Crystal, Space group, Functional, Remark, Excess enthalpy over a mechanical mixture of Pm-3m Ca3SnO and Pm-3m Sr3SnO [meV per atom]
tetragonal CaOSnSr2, No. 123, MACE-MPA-0 (machine-learned potential), doubtful: the cell and its end members may not have kept one structure, 18.36